Crystal & Space group & Case & Theory & Remark & Result \\
\hline
CaMgP2O7 & P-1 & Ca on Mg's site, in the growth that favours it most & r²SCAN with HSE06 band edges & further charges may be stable & formation energy for E$_{F}$ in the middle of the band gap 0.35 eV \\
NiAs-type BaO & P6$_{3}$/mmc, #194 & Li in an interstitial position (Li$_{i}$) & the study of a defect (r²SCAN, against HSE06's band edges) & - & mid-gap defect formation energy in the most favourable chemical-potential limit 0.50 eV; interstitial E$_{f}$ at E$_{F}$ = E$_{g}$/2 (elemental chemical potential) 0.23 eV \\